Within DFT (r2SCAN), Na3K3Zn2NiO6 (space group #157) is found to have a volume of the unit cell of 303.5 Å³ and a number of formula units Z of 1.